Calculated properties

PET-MAD-S 1.6+D3(BJ) (machine-learned potential) predicts that tetragonal CaCu2O2 (space group I4_1/amd) has a conventional cell volume (Z = 4) of 256.2 Å³ and a volume per atom of 12.81 Å³.

DFT (LDA) gives hexagonal ordered W0.5Mo0.5Se2 (space group P-6m2) a conventional cell volume (6 atoms) of 116.4 Å³ and a volume per atom of 19.40 Å³.

PET-OMAD-S (machine-learned potential) predicts that HfPt7 (space group Fm-3m) has a conventional cell volume (Z = 4) of 491.7 Å³.

PBE+D3 gives Zn4SeS3 (space group P-43m) a conventional cell volume (8 atoms) of 161.8 Å³.

AM05 gives monoclinic CuHg(SeO3)2 (space group P2_1/c) (remark: it relaxed far from the starting structure) a conventional cell volume of 747.2 Å³ and a number of formula units Z of 4.

DFT-HSE06 predicts that ilmenite-type ZnSiO3 (space group R-3) has a conventional cell volume (hexagonal axes, Z = 6) of 270.1 Å³.

DFT-r2SCAN gives trigonal KNaZn2Sb2 (space group P-3m1) a conventional cell volume of 170.6 Å³ and a number of formula units Z of 1.

rev-vdW-DF2 gives tetragonal ZrSiSe (space group P4/nmm) a conventional cell volume of 111.0 Å³, a number of atoms in the cell of 6 and a volume per atom of 18.50 Å³.

DFT-r2SCAN predicts that hexagonal Re6OsIr (space group P-6m2) has a conventional cell volume (8 atoms) of 116.0 Å³.

r2SCAN+rVV10 gives hexagonal CsMgCl3 (space group P6_3/mmc) a conventional cell volume of 274.0 Å³ and a number of formula units Z of 2.

DFT-r2SCAN predicts that orthorhombic ordered Cs0.2Na0.8Cl (space group Immm) has a conventional cell volume (20 atoms) of 538.1 Å³ and a volume per atom of 26.91 Å³.

MACE-MPA-0 (machine-learned potential) gives triclinic Pd2CoNi3Sn8 (space group P1) a conventional cell volume (14 atoms) of 268.6 Å³.